Within r²SCAN+rVV10, Sr2Au2Bi in P4/mbm is found to have an interband contribution to ε2 at 3 eV of 7.1 and an interband contribution to ε2 at 5 eV of 5.5.

Fe4BeGeB2 in I4/mcm was studied in r²SCAN, where its ΔHf equals -0.15 eV per atom.

Within r²SCAN, ZnIrF6 in R-3 is found to have an electron effective mass for density of states calculations of 17 m_e, an effective density of states at the conduction band edge at room temperature of 1.7e+21 cm⁻³, an energy separation to the next conduction band of the same spin of 2.45 eV, an energy separation to the opposite-spin conduction band minimum of 2.22 eV, a hole effective mass of 9.8 m_e and a hole density-of-states effective mass of 18 m_e.

Within SG4, a neutral scandium monovacancy (VSc) in Sc4RuIr3 in I4/mmm (32-atom cell, from the pure elements) (remark: doubtful: it includes the strain energy of another functional's geometry) is found to have an E_form of 5.49 eV.